DFT results

monoclinic C14H11ClN2O4S (space group P21) by r2SCAN+rVV10 => Cl quadrupolar coupling magnitude 70.8 MHz, highest nuclear quadrupole resonance frequency of chlorine 35.5 MHz
cubic PdSb2 (space group Pa-3) by r²SCAN => Sb quadrupolar coupling magnitude 64.8 MHz, highest nuclear quadrupole resonance frequency of antimony 19.4 MHz
trigonal InNpVCl6 (space group P-31c) by r2SCAN+U => V quadrupolar coupling magnitude 0.261 MHz, highest nuclear quadrupole resonance frequency of vanadium 0.056 MHz, chlorine electric field gradient (V_zz) -5.35 ×10²¹ V/m², η_Q(Cl) 0.68, Cl quadrupolar coupling magnitude 10.6 MHz, highest nuclear quadrupole resonance frequency of chlorine 5.68 MHz
monoclinic Ag3Cr2TiSe6 (space group C2/m) by r²SCAN => Ti quadrupolar coupling magnitude 39.4 MHz, highest nuclear quadrupole resonance frequency of titanium 7.94 MHz
tetragonal Sr2Pt3Ga4Al (space group P-4m2) by r²SCAN => Al quadrupolar coupling magnitude 4.34 MHz, highest nuclear quadrupole resonance frequency of aluminum 1.30 MHz
orthorhombic La5PdGa2 (space group Pbam) by r²SCAN => Ga quadrupolar coupling magnitude 11.8 MHz, highest nuclear quadrupole resonance frequency of gallium 5.94 MHz
tetragonal Ag6AlSb (space group P4/mmm) by r²SCAN => Sb quadrupolar coupling magnitude 53.5 MHz, highest nuclear quadrupole resonance frequency of antimony 16.1 MHz
triclinic RbCu2MoBr8 (space group P-1) by r2SCAN+U+rVV10 => Cu quadrupolar coupling magnitude 66.8 MHz, highest nuclear quadrupole resonance frequency of copper 33.5 MHz, molybdenum electric field gradient (V_zz) 0.99 ×10²¹ V/m², η_Q(Mo) 0.61, Mo quadrupolar coupling magnitude 0.524 MHz, highest nuclear quadrupole resonance frequency of molybdenum 0.148 MHz
monoclinic CrRuSb6 (space group C2/m) by r2SCAN+rVV10 => Ru quadrupolar coupling magnitude 27.5 MHz, highest nuclear quadrupole resonance frequency of ruthenium 8.19 MHz
SrMgGe (space group Pnma) by r²SCAN => Mg quadrupolar coupling magnitude 3.72 MHz, highest nuclear quadrupole resonance frequency of magnesium 1.11 MHz, germanium electric field gradient (V_zz) 5.77 ×10²¹ V/m², η_Q(Ge) 0.33, Ge quadrupolar coupling magnitude 27.4 MHz, highest nuclear quadrupole resonance frequency of germanium 4.52 MHz
trigonal AgMoSbO6 (space group P-31c) by r²SCAN => O quadrupolar coupling magnitude 2.95 MHz, highest nuclear quadrupole resonance frequency of oxygen 0.786 MHz
tetragonal CoGaCrO4 (space group P4122) by r2SCAN+U => Ga quadrupolar coupling magnitude 7.55 MHz, highest nuclear quadrupole resonance frequency of gallium 4.29 MHz, chromium electric field gradient (V_zz) 0.66 ×10²¹ V/m², η_Q(Cr) 0.27, Cr quadrupolar coupling magnitude 2.38 MHz, highest nuclear quadrupole resonance frequency of chromium 1.20 MHz
triclinic Mn(O2)F4 (space group P-1) by r2SCAN+rVV10 => O quadrupolar coupling magnitude 7.04 MHz, highest nuclear quadrupole resonance frequency of oxygen 1.93 MHz
monoclinic SrCaAg (space group C2/m) by r²SCAN => Ca quadrupolar coupling magnitude 0.827 MHz, highest nuclear quadrupole resonance frequency of calcium 0.176 MHz, silver electric field gradient (V_zz) -0.58 ×10²¹ V/m², η_Q(Ag) 0.52
Sr2ZnGa3Al4 (space group P-4m2) by r²SCAN => Zn quadrupolar coupling magnitude 15.6 MHz, highest nuclear quadrupole resonance frequency of zinc 4.69 MHz
HfZrTiNiPd3As4 (space group Pm) by r²SCAN => Zr quadrupolar coupling magnitude 20.0 MHz, highest nuclear quadrupole resonance frequency of zirconium 5.75 MHz, titanium electric field gradient (V_zz) -2.04 ×10²¹ V/m², η_Q(Ti) 0.39, Ti quadrupolar coupling magnitude 12.2 MHz, highest nuclear quadrupole resonance frequency of titanium 2.57 MHz